* InPtTm (#189): r2SCAN meta-GGA energy below which phonons contribute half of the electrical resistivity at 77 K 10 meV
* WAl5 (P6322): PBEsol + SOC energy below which phonons contribute half of the electrical resistivity at 77 K 16 meV
* WGe2 (I4/mmm): PBEsol + SOC energy below which phonons contribute half of the electrical resistivity at 77 K 15 meV
* Ag2YbSi2 (#139): r2SCAN meta-GGA energy below which phonons contribute half of the electrical resistivity at 77 K 10 meV
* PtDyAs (#194): r2SCAN meta-GGA energy below which phonons contribute half of the electrical resistivity at 77 K 8.5 meV
* ZnCu2Zr3 (#227): r2SCAN meta-GGA energy below which phonons contribute half of the electrical resistivity at 77 K 9.9 meV